First-principles data

According to HSE06, an interstitial H atom in CaP (space group P-62m) has a (+1/−1) defect level above the top of the valence band of 0.17 eV and a (+1/−1) defect level below the bottom of the conduction band of 0.84 eV. According to HSE06, an O vacancy defect in breyite (CaSiO3) (space group P-1) (2i Wyckoff site with reduced coordinates (0.41, 0.38, 0.41)) (remark: further charges may be stable) has a (+2/0) defect level above the top of the valence band of 3.32 eV and a (+2/0) defect level below the bottom of the conduction band of 3.28 eV. According to r2SCAN, Al on Ga's site next to Mg on Ga's site in beta-Ga2O3 (space group C2/m) has a (+1/0) defect level above the top of the valence band of -0.10 eV and a (0/−1) defect level above the top of the valence band of 0.26 eV. According to HSE06, a substitutional Zr impurity at the La site in LaV2O6(IO3) (space group Pbcm) has a (+1/0) defect level above the top of the valence band of 2.86 eV and a (+1/0) defect level below the bottom of the conduction band of 1.10 eV. At the HSE06 level, a substitutional Al impurity at the Zn site in BaZn3Sn4O12 (space group Im-3) shows a (+1/0) defect level above the top of the valence band of 2.95 eV and a (+1/0) defect level below the bottom of the conduction band of 0.00 eV. According to DD-RSH-CAM, a substitutional Br impurity at the S site in NdPS (space group Pnma) (4c site (0.48, 0.25, 0.69)) (remark: 4f levels left out) has a (+1/0) defect level above the top of the valence band of 0.76 eV and a (+1/0) defect level below the bottom of the conduction band of 0.02 eV. At the HSE06 level, a Tb vacancy defect in Sr2TbAlSe5 (space group Cmc21) (remark: 4f levels left out) shows a (−1/−3) defect level above the top of the valence band of 1.32 eV and a (−1/−3) defect level below the bottom of the conduction band of 1.14 eV. At the r2SCAN with HSE06 band edges level, a substitutional Mg impurity at the Ga site in AgZn2GaSe4 (space group I-42m) (remark: further charges may be stable) shows a (0/−1) defect level above the top of the valence band of 0.13 eV and a (0/−1) defect level below the bottom of the conduction band of 1.71 eV. At the HSE06 level, a Zn vacancy defect in CdZn3S4 (space group P-43m) shows a (+2/0) defect level above the top of the valence band of 0.65 eV, a (+2/0) defect level below the bottom of the conduction band of 2.29 eV, a (0/−2) defect level above the top of the valence band of 1.03 eV and a (0/−2) defect level below the bottom of the conduction band of 1.90 eV. At the DD-RSH-CAM level, an interstitial Ni atom in ZrO2 (space group P42/nmc) (remark: further charges may be stable) shows a (+2/+1) defect level above the top of the valence band of 5.12 eV and a (+2/+1) defect level below the bottom of the conduction band of 1.53 eV. According to r2SCAN with HSE06 band edges, an O vacancy defect in AuAsOS (space group P21) (site 2a: 0.08 -0.08 0.47) (remark: further charges may be stable) has a (+2/+1) defect level above the top of the valence band of 0.30 eV, a (+2/+1) defect level below the bottom of the conduction band of 2.57 eV, a (+1/0) defect level above the top of the valence band of 0.64 eV and a (+1/0) defect level below the bottom of the conduction band of 2.22 eV. At the HSE06 level, a substitutional Ta impurity at the Zn site in ZnTe (space group F-43m) shows a (+2/+1) defect level above the top of the valence band of 0.23 eV, a (+2/+1) defect level below the bottom of the conduction band of 2.09 eV, a (+1/0) defect level above the top of the valence band of 1.68 eV and a (+1/0) defect level below the bottom of the conduction band of 0.64 eV. According to r2SCAN with HSE06 band edges, a F vacancy defect in cubic AlF3 (remark: The perfect crystal gains by a distortion that a defect or a carrier set off in another calculation, so it is probably unstable at 0 K, and these numbers are for the undistorted form) has a (+1/0) defect level above the top of the valence band of 6.98 eV, a (+1/0) defect level below the bottom of the conduction band of 3.13 eV, a (0/−1) defect level above the top of the valence band of 7.70 eV and a (0/−1) defect level below the bottom of the conduction band of 2.41 eV. According to r2SCAN with HSE06 band edges, a substitutional Cl impurity at the O site in Ba3SrO4 (space group Cmmm) (Wyckoff site 4h, x = 0.26, y = 0, z = 0.5) (remark: further charges may be stable) has a (+1/0) defect level above the top of the valence band of 3.40 eV and a (+1/0) defect level below the bottom of the conduction band of 0.00 eV. At the r2SCAN with HSE06 band edges level, a Ba-on-Ca antisite defect in double perovskite Ba2CaTeO6 (remark: further charges may be stable) shows a (+1/0) defect level above the top of the valence band of 0.72 eV and a (+1/0) defect level below the bottom of the conduction band of 4.50 eV. According to r2SCAN with HSE06 band edges, an O vacancy defect in Pb2NbO2(SeO3)2Cl (space group P21) (site 2a: 0.33 0.51 0.76) (remark: further charges may be stable) has a (+2/0) defect level above the top of the valence band of 2.15 eV and a (+2/0) defect level below the bottom of the conduction band of 1.44 eV. At the r2SCAN with HSE06 band edges level, a substitutional C impurity at the O site in BaTi5O11 (space group P21/c) (Wyckoff 4e, x = 0.21, y = 0.57, z = 0.67) (remark: further charges may be stable) shows a (+4/−2) defect level above the top of the valence band of 3.30 eV and a (+4/−2) defect level below the bottom of the conduction band of 0.98 eV. At the DD-RSH-CAM level, a substitutional C impurity at the O site in xenotime ErPO4 (remark: further charges may be stable; 4f levels left out) shows a (0/−1) defect level above the top of the valence band of 5.72 eV, a (0/−1) defect level below the bottom of the conduction band of 4.39 eV, a (−1/−2) defect level above the top of the valence band of 6.82 eV and a (−1/−2) defect level below the bottom of the conduction band of 3.30 eV. At the HSE06 level, a Cu-on-In antisite defect in Cu2In2Se3S (space group C2) shows a (−1/−2) defect level above the top of the valence band of 0.71 eV and a (−1/−2) defect level below the bottom of the conduction band of 0.17 eV. According to DD-RSH-CAM, a N-on-Ga antisite defect in CuAu-ordered GaAlN2 (space group P-4m2) has a (+2/+1) defect level above the top of the valence band of 1.54 eV, a (+2/+1) defect level below the bottom of the conduction band of 3.26 eV, a (+1/0) defect level above the top of the valence band of 2.64 eV, a (+1/0) defect level below the bottom of the conduction band of 2.16 eV, a (0/−1) defect level above the top of the valence band of 2.84 eV and a (0/−1) defect level below the bottom of the conduction band of 1.95 eV. At the r2SCAN with HSE06 band edges level, C on N's site in Ba3P6O6N8 (space group P-3) (site 2d at 1/3 2/3 0.57) (remark: further charges may be stable) shows a (0/−1) defect level above the top of the valence band of 1.42 eV and a (0/−1) defect level below the bottom of the conduction band of 4.61 eV. According to HSE06, a substitutional F impurity at the O site in ZnInGaO4 (space group Cmcm) (frac. coords [0, 0.24, 0.51], Wyckoff symbol 8f) has a (+1/0) defect level above the top of the valence band of 2.72 eV and a (+1/0) defect level below the bottom of the conduction band of 0.02 eV. According to r2SCAN with HSE06 band edges, a substitutional Mg impurity at the Al site in ScAl3N4 (space group Cm) (site 2a: 0.24 0 0.9) has a (0/−1) defect level above the top of the valence band of 1.10 eV and a (0/−1) defect level below the bottom of the conduction band of 3.93 eV. At the HSE06 level, a substitutional Ti impurity at the Ta site in SrLaMgTaO6 (space group Pc) shows a (+1/−1) defect level above the top of the valence band of 1.12 eV, a (+1/−1) defect level below the bottom of the conduction band of 4.68 eV, a (−1/−2) defect level above the top of the valence band of 4.92 eV and a (−1/−2) defect level below the bottom of the conduction band of 0.88 eV.